{"formula": "Pt12FeV3", "sg": "P4/mmm", "xc": "r²SCAN", "calculated band gap with spin-orbit coupling [eV]": 0.00}
{"formula": "Fe4CaSb12", "sg": "Im-3", "xc": "r²SCAN", "calculated band gap with spin-orbit coupling [eV]": 0.00, "experimental value": "band gap = 0 eV (filled skutterudite, a metal, no gap)"}
{"formula": "Au6SrBa2", "sg": "P6/mmm", "xc": "r²SCAN", "calculated band gap with spin-orbit coupling [eV]": 0.00}
{"formula": "Sn3Mg4Ca", "sg": "P4/mmm", "xc": "r²SCAN", "calculated band gap with spin-orbit coupling [eV]": 0.00}
{"formula": "Co2Ta3Zr", "sg": "Fmm2", "xc": "r²SCAN", "calculated band gap with spin-orbit coupling [eV]": 0.00}
{"formula": "BaSrHg2Pb2", "sg": "P3m1", "xc": "HSE", "calculated band gap with spin-orbit coupling [eV]": 0.00}
{"formula": "Ca6HgSn2Te9", "sg": "P-31m", "xc": "HSE", "calculated band gap with spin-orbit coupling [eV]": 0.68}
{"formula": "Bi5ZnK6", "sg": "Pmmn", "xc": "r²SCAN+rVV10", "calculated band gap with spin-orbit coupling [eV]": 0.00}
{"formula": "Zn7Hf6", "sg": "R-3m", "xc": "r²SCAN", "calculated band gap with spin-orbit coupling [eV]": 0.00}
{"formula": "Hf2ScP2", "sg": "P4/mbm", "xc": "r²SCAN", "calculated band gap with spin-orbit coupling [eV]": 0.00}
{"formula": "WV2Nb", "sg": "Fm-3m", "xc": "r²SCAN", "calculated band gap with spin-orbit coupling [eV]": 0.00}
{"formula": "ZrCr2Te4", "sg": "C2/m", "xc": "r²SCAN+rVV10", "calculated band gap with spin-orbit coupling [eV]": 0.00}
{"formula": "SnSbTeSe2", "sg": "P21/m", "xc": "r²SCAN+rVV10", "calculated band gap with spin-orbit coupling [eV]": 0.00}
{"formula": "ThNa2KF8", "sg": "I-4m2", "xc": "r²SCAN", "calculated band gap with spin-orbit coupling [eV]": 0.00}
{"formula": "Hf2TiC3", "sg": "P-3m1", "xc": "r²SCAN", "calculated band gap with spin-orbit coupling [eV]": 0.00}
{"formula": "InNb0.75Ta0.25O4", "sg": "P2/c", "case": "substitutionally disordered alloy", "xc": "HSE", "calculated band gap with spin-orbit coupling [eV]": 4.88, "calculated least direct gap [eV]": 5.02, "calculated gap bowing [eV]": 0.33}
{"formula": "Ca0.65Ba0.35WO4", "sg": "C2/c", "case": "substitutionally disordered alloy", "xc": "HSE", "calculated band gap with spin-orbit coupling [eV]": 5.84, "calculated gap bowing [eV]": 0.25}
{"formula": "CuB0.25Ga0.75S2", "sg": "I-42d", "case": "substitutionally disordered alloy", "xc": "HSE", "calculated band gap with spin-orbit coupling [eV]": 2.51}
{"formula": "Hf0.25Ti0.75O2", "sg": "Pbca", "case": "substitutionally disordered alloy", "xc": "HSE", "calculated band gap with spin-orbit coupling [eV]": 4.13, "calculated gap bowing [eV]": 1.51}
{"formula": "OsU3Na4N8", "sg": "R-3m", "xc": "HSE", "calculated band gap with spin-orbit coupling [eV]": 0.39}
{"formula": "ordered Sr0.5Ca0.5Sb2", "sg": "Pm", "xc": "HSE", "calculated band gap with spin-orbit coupling [eV]": 0.00}
{"formula": "SnZr2GeTe2", "sg": "P-4m2", "xc": "HSE", "calculated band gap with spin-orbit coupling [eV]": 0.00}
{"formula": "Au7Mn3", "sg": "C2/m", "xc": "r²SCAN", "calculated band gap with spin-orbit coupling [eV]": 0.00}
{"formula": "Bi3Y2La", "sg": "Immm", "xc": "HSE", "calculated band gap with spin-orbit coupling [eV]": 0.00}